DFT results

Li4PdSbO6 (C2, no. 5) was studied in DFT-r2SCAN, where its mean atomic spin moment of palladium including its induced spin density equals 1 μ_B.
Within r2SCAN+U, CuCrAsO6 (P42nm, no. 102) is found to have a mean atomic spin moment of copper including its induced spin density of 2 μ_B and a mean atomic spin moment of chromium including its induced spin density of 2 μ_B.
Ni2RuIr2 (Immm) was studied in DFT-r2SCAN, where its mean atomic spin moment of nickel including its induced spin density equals 0.67 μ_B.
CaTaNb2O8 (Cmmm, no. 65) was studied in DFT-r2SCAN, where its mean atomic spin moment of niobium including its induced spin density equals 0.50 μ_B.
Within DFT-r2SCAN, InTiIrO6 (P42nm, no. 102) is found to have a mean atomic spin moment of iridium including its induced spin density of 1.84 μ_B.
Fe2AlGe (Pm-3m, no. 221) was studied in DFT-r2SCAN, where its mean atomic spin moment of iron including its induced spin density equals 1.2 μ_B.
AgOs(PO4)2 (C2/m, no. 12) was studied in DFT-r2SCAN, where its mean atomic spin moment of osmium including its induced spin density equals 3 μ_B.
LiMn3(HSeO3)6(SeO3)2 (R-3, no. 148) was studied in r2SCAN+U, where its mean atomic spin moment of manganese including its induced spin density equals 4 μ_B.
Within r2SCAN+U, ScVF7 (Cmcm, no. 63) is found to have a mean atomic spin moment of vanadium including its induced spin density of 1 μ_B.
Within r2SCAN+U, Bi2FeTiO6 (P1, no. 1) is found to have a mean atomic spin moment of iron including its induced spin density of 4 μ_B.
Within r2SCAN+U+rVV10, Rb3MnBr7 (P4/mbm, no. 127) is found to have a mean atomic spin moment of manganese including its induced spin density of 3 μ_B.
V4Pd5Pt4 (I4/m, no. 87) was studied in DFT-r2SCAN, where its mean atomic spin moment of vanadium including its induced spin density equals 1.68 μ_B.
Within r2SCAN+U, Mg2CrWO6 (P1, no. 1) is found to have a mean atomic spin moment of chromium including its induced spin density of 3 μ_B and a mean atomic spin moment of tungsten including its induced spin density of 1 μ_B.
Within r2SCAN+U, ZnIn2CrO6 (P1, no. 1) is found to have a mean atomic spin moment of chromium including its induced spin density of 2 μ_B.
K2NiO2 (I4/mmm, no. 139) was studied in r2SCAN+U, where its mean atomic spin moment of nickel including its induced spin density equals 2 μ_B.